First-principles data

r2SCAN run on Sr2MgAu3Al4 (C222), Pb_Al center (site 1 of 3), 1/12 substitution finished: density of states within about 0.4 eV of the Fermi level = 0.446 states/eV per atom
r2SCAN run on ordered Sn0.2Ge0.6Si0.2 (P1), V_Ge⁰ center (next to 1 Si and 3 Sn), supercell size: 30 atoms finished: density of states within about 0.4 eV of the Fermi level = 0.166 states/eV per atom
r2SCAN run on CoNi4Ru2Ge4 (P3m1) finished: density of states within about 0.4 eV of the Fermi level = 0.784 states/eV per atom
PBEsol run on Mg6RhAg (C2/m), Au_Mg center (13-fold site), 1/24 substitution finished: density of states within about 0.4 eV of the Fermi level = 0.352 states/eV per atom
optPBE-vdW run on LaAgGa2Al (I-4m2) finished: density of states within about 0.4 eV of the Fermi level = 0.304 states/eV per atom
PBEsol run on Y3RhAlIn2Ge2 (Ama2) finished: density of states within about 0.4 eV of the Fermi level = 0.323 states/eV per atom, energy of mixing from Y3RhAl3Ge2 and Y3RhIn3Ge2 in the P-62m structure = 2.476 meV/atom
PBEsol run on Mo2AlC (R3m) finished: density of states within about 0.4 eV of the Fermi level = 0.578 states/eV per atom
optB88-vdW run on CaRh3Ge2 (P6/mmm) (remark: doubtful) finished: density of states within about 0.4 eV of the Fermi level = 0.498 states/eV per atom